r2SCAN + SOC gives Ta8Fe (space group No. 139) a magnetocrystalline anisotropy constant of -1.28 MJ/m³ and a magnetocrystalline anisotropy energy of -1.2 meV per magnetic atom. r2SCAN + SOC predicts that ThMn2Si2 (space group I4/mmm) has a magnetocrystalline anisotropy constant of 1.80 MJ/m³ and a magnetocrystalline anisotropy energy of 0.50 meV per magnetic atom. r2SCAN + SOC predicts that W2Fe3Pt4 (space group No. 12) has a magnetocrystalline anisotropy constant of 1.81 MJ/m³, a magnetocrystalline anisotropy energy of 0.48 meV per magnetic atom, a magnetocrystalline anisotropy field μ₀H_A of 7.2 T, a magnetic hardness parameter κ of 2.38, a BH_max limit of 80 kJ/m³ and a total spin magnetisation (μ₀M_spin) of 0.63 T. r2SCAN + SOC predicts that MnFe5Co6 (space group No. 71) has a magnetocrystalline anisotropy constant of 0.038 MJ/m³, a magnetocrystalline anisotropy energy of 0.0027 meV per magnetic atom and a total spin magnetisation (μ₀M_spin) of 2.43 T. r2SCAN + SOC predicts that ScCrRh2 (space group No. 123) has a magnetocrystalline anisotropy constant of -0.87 MJ/m³ and a magnetocrystalline anisotropy energy of -0.33 meV per magnetic atom. r2SCAN + SOC gives Fe3Co3Ga2 (space group Pmmm) a magnetocrystalline anisotropy constant of 0.51 MJ/m³, a magnetocrystalline anisotropy energy of 0.050 meV per magnetic atom, a magnetocrystalline anisotropy field μ₀H_A of 0.85 T, a magnetic hardness parameter κ of 0.53, a BH_max limit of 448 kJ/m³ and a total spin magnetisation (μ₀M_spin) of 1.50 T. r2SCAN + SOC gives NaBa3Ir2O9 (space group P63/mmc) (remark: may be wrong, to judge by measurements) a magnetocrystalline anisotropy constant of -48.3 MJ/m³ and a magnetocrystalline anisotropy energy of -33 meV per magnetic atom. r2SCAN + SOC gives MnReF6 (space group R-3) a magnetocrystalline anisotropy constant of -3.54 MJ/m³, a magnetocrystalline anisotropy energy of -1.3 meV per magnetic atom and a total spin magnetisation (μ₀M_spin) of 0.21 T. r2SCAN + SOC gives ordered Hf0.2Zr0.8Fe (space group No. 123) a magnetocrystalline anisotropy constant of 1.00 MJ/m³ and a magnetocrystalline anisotropy energy of 0.20 meV per magnetic atom. r2SCAN + SOC gives Fe3Rh3Pd2 (space group No. 71) a magnetocrystalline anisotropy constant of 0.73 MJ/m³, a magnetocrystalline anisotropy energy of 0.17 meV per magnetic atom, a magnetocrystalline anisotropy field μ₀H_A of 1.2 T, a magnetic hardness parameter κ of 0.65, a BH_max limit of 433 kJ/m³ and a total spin magnetisation (μ₀M_spin) of 1.48 T. r2SCAN + SOC predicts that K2RaIrO4 (space group No. 119) has a magnetocrystalline anisotropy constant of 13.9 MJ/m³ and a magnetocrystalline anisotropy energy of 13 meV per magnetic atom. r2SCAN + SOC gives CrPO4 (space group No. 62) a magnetocrystalline anisotropy constant of 0.037 MJ/m³, a magnetocrystalline anisotropy energy of 0.015 meV per magnetic atom and a total spin magnetisation (μ₀M_spin) of 0.54 T. r2SCAN + SOC predicts that CoNi2AgN (space group No. 123) has a magnetocrystalline anisotropy constant of 3.02 MJ/m³, a magnetocrystalline anisotropy energy of 1.0 meV per magnetic atom, a magnetocrystalline anisotropy field μ₀H_A of 16 T, a magnetic hardness parameter κ of 4.02, a BH_max limit of 47 kJ/m³ and a total spin magnetisation (μ₀M_spin) of 0.48 T. r2SCAN + SOC predicts that Mn4NiZnN2 (space group P-6m2) has a magnetocrystalline anisotropy constant of 0.36 MJ/m³ and a magnetocrystalline anisotropy energy of 0.051 meV per magnetic atom. r2SCAN + SOC gives Y3FeGa3Ge2 (space group No. 189) a magnetocrystalline anisotropy constant of 0.099 MJ/m³ and a magnetocrystalline anisotropy energy of 0.11 meV per magnetic atom. r2SCAN + SOC predicts that Mg2MnTaO6 (space group P1) has a magnetocrystalline anisotropy constant of 1.21 MJ/m³, a magnetocrystalline anisotropy energy of 0.80 meV per magnetic atom, a magnetocrystalline anisotropy field μ₀H_A of 6.9 T, a magnetic hardness parameter κ of 2.81, a BH_max limit of 38 kJ/m³ and a total spin magnetisation (μ₀M_spin) of 0.44 T. r2SCAN + SOC gives NiCrSe4 (space group No. 12) a magnetocrystalline anisotropy constant of 0.72 MJ/m³ and a magnetocrystalline anisotropy energy of 0.53 meV per magnetic atom. r2SCAN + SOC gives ZrMnCuSi2 (space group I-4m2) a magnetocrystalline anisotropy constant of -0.60 MJ/m³ and a magnetocrystalline anisotropy energy of -0.28 meV per magnetic atom. r2SCAN + SOC predicts that CoPt2Cu (space group Pmmm) has a magnetocrystalline anisotropy constant of 3.09 MJ/m³, a magnetocrystalline anisotropy energy of 1.0 meV per magnetic atom, a magnetocrystalline anisotropy field μ₀H_A of 13 T, a magnetic hardness parameter κ of 3.33, a BH_max limit of 70 kJ/m³ and a total spin magnetisation (μ₀M_spin) of 0.59 T. r2SCAN + SOC gives Cr2AsTe6 (space group No. 162) a magnetocrystalline anisotropy constant of 2.14 MJ/m³ and a magnetocrystalline anisotropy energy of 1.6 meV per magnetic atom. r2SCAN + SOC gives TlPbMnCl5 (space group No. 15) a magnetocrystalline anisotropy constant of 0.044 MJ/m³ and a magnetocrystalline anisotropy energy of 0.068 meV per magnetic atom. r2SCAN + SOC gives Ti3MnFe4 (space group No. 123) a magnetocrystalline anisotropy constant of 0.82 MJ/m³, a magnetocrystalline anisotropy energy of 0.11 meV per magnetic atom, a magnetocrystalline anisotropy field μ₀H_A of 2.4 T, a magnetic hardness parameter κ of 1.17, a BH_max limit of 149 kJ/m³ and a total spin magnetisation (μ₀M_spin) of 0.87 T. r2SCAN + SOC gives Fe3Pt5 (space group Ibam) a magnetocrystalline anisotropy constant of 3.94 MJ/m³, a magnetocrystalline anisotropy energy of 0.94 meV per magnetic atom, a magnetocrystalline anisotropy field μ₀H_A of 8.3 T, a magnetic hardness parameter κ of 1.86, a BH_max limit of 284 kJ/m³ and a total spin magnetisation (μ₀M_spin) of 1.19 T. r2SCAN + SOC predicts that CrCoRu (space group No. 11) has a magnetocrystalline anisotropy constant of 0.48 MJ/m³, a magnetocrystalline anisotropy energy of 0.056 meV per magnetic atom and a total spin magnetisation (μ₀M_spin) of 0.07 T.